Q: What does r2SCAN+rVV10 give for an orthorhombic HfSi2(021)/cubic SrTl(110) stack?
A: The ideal work of separation (W_sep) is 1.60 J m⁻², the shortest interfacial contact distance is 2.60 Å and the V_CPD is 1.81 eV.